First-principles data

SrAu2Sb2 (space group P4/nmm) by r2SCAN+rVV10 → g(E$_F$) 0.33 per eV per atom
Cs$_2$CdZn$_3$F$_{12}$ (space group R$\bar{3}$m) by r2SCAN → g(E$_F$) 0.23 per eV per atom
Y2Cu6Ga (space group P-3m1) by r2SCAN → g(E$_F$) 0.42 per eV per atom
LaAgSi (space group P6$_3$mc) by r2SCAN → g(E$_F$) 0.15 per eV per atom
Tc$_2$O$_3$F$_3$ (space group R$\bar{3}$) by r2SCAN → g(E$_F$) 0.35 per eV per atom
α-SnO (space group P4/nmm) by r2SCAN+rVV10 → g(E$_F$) 0.018 per eV per atom
ZrGaAl (space group P-6m2) by r2SCAN → g(E$_F$) 0.21 per eV per atom
Ta2Nb3Fe (space group Cmmm) by r2SCAN → g(E$_F$) 0.86 per eV per atom
BaCa$_2$Ir (space group Cmcm) by r2SCAN+rVV10 → g(E$_F$) 0.59 per eV per atom
V$_5$Ga$_4$ (space group I4/mmm) by r2SCAN → g(E$_F$) 0.46 per eV per atom
CaY3Cu4 (space group R-3m) by r2SCAN → g(E$_F$) 0.58 per eV per atom
V$_2$SeS$_3$ (space group C2/m) by r2SCAN+rVV10 → g(E$_F$) 0.19 per eV per atom
CaMgBi (space group I4/mmm) by r2SCAN+rVV10 → g(E$_F$) 0.19 per eV per atom
Sc$_3$Mg$_2$Rh (space group Cmmm) by r2SCAN → g(E$_F$) 0.61 per eV per atom
Cu$_5$Ge$_2$ (space group Cmcm) by r2SCAN → g(E$_F$) 0.34 per eV per atom
Ni7AlSi2 (space group I4/mmm) by r2SCAN → g(E$_F$) 0.36 per eV per atom
RbNiUS$_4$ (space group P2$_1$/m) by r2SCAN → g(E$_F$) 0.23 per eV per atom
HfCuZn2 (space group F-43m) by r2SCAN → g(E$_F$) 0.30 per eV per atom
Ag15In4Sn (space group P4/mmm) by r2SCAN → g(E$_F$) 0.27 per eV per atom
CaRuAl$_4$ (space group Pmma) by r2SCAN → g(E$_F$) 0.47 per eV per atom
Pt$_6$InAs (space group P4/mmm) by r2SCAN → g(E$_F$) 0.61 per eV per atom
Ta6CoSn2 (space group P-62m) by r2SCAN → g(E$_F$) 0.48 per eV per atom
Co2Ni5Ir (space group Immm) by r2SCAN → g(E$_F$) 1.12 per eV per atom
Sc3Zr3MnTe2 (space group P-62m) by r2SCAN → g(E$_F$) 0.63 per eV per atom
Sr3Pt4In4 (space group Immm) by r2SCAN → g(E$_F$) 0.43 per eV per atom
La$_2$Cu$_3$Sn (space group Fmmm) by r2SCAN → g(E$_F$) 0.69 per eV per atom
CaYIn$_6$ (space group P4/mmm) by r2SCAN → g(E$_F$) 0.49 per eV per atom
Ba$_8$Au$_3$In$_2$ (space group Cmmm) by r2SCAN → g(E$_F$) 0.98 per eV per atom
MgCu$_4$Ge (space group F$\bar{4}$3m) by r2SCAN → g(E$_F$) 0.13 per eV per atom
V$_2$WCr$_2$ (space group Cmcm) by r2SCAN → g(E$_F$) 0.74 per eV per atom
YCoAl$_2$ (space group Cmmm) by r2SCAN → g(E$_F$) 0.39 per eV per atom
Mg$_3$Pd$_{20}$Si$_6$ (space group Fm$\bar{3}$m) by r2SCAN → g(E$_F$) 0.36 per eV per atom